## In2Eu3P4 (space group Pnnm)
DFT (PBE) results
net magnetic moment: 20.91 μB/formula unit

## UPa3K4O12 (space group Im-3m)
DFT (r2SCAN) results
total spin moment: 1.0 μB per formula unit

## CdSiSb2 (space group I-42d)
r²SCAN+rVV10 results
magnetic moment per formula unit: 0.00 μB

## SnBe2As2 (space group P-3m1)
hybrid DFT (HSE06) results
net moment per formula unit: 0.00 μB

## GaAuBa (space group P2_13)
DFT (r2SCAN) results
magnetic moment: 0.00 μB/formula unit

## Na2VTeO6 (space group P21/c)
DFT (r2SCAN) results
total spin moment: 1.0 μB/formula unit

## SrCa3N2Br2 (space group Pm)
DFT (r2SCAN) results
total spin moment: 0.00 μB/formula unit

## OsSc3C4 (space group Immm)
DFT (r2SCAN) results
magnetic moment per formula unit: 0.00 μB